DFT results

DFT-r2SCAN gives LiBaCuAs2 [I-4m2] a solar absorptivity of the opaque material of 61 %, a daylight transmission at 10 nm thickness of 35 %, a width of the hyperbolic region of 0.00 eV and an average imaginary part of the interband relative permittivity (800–2500 nm) of 8.9.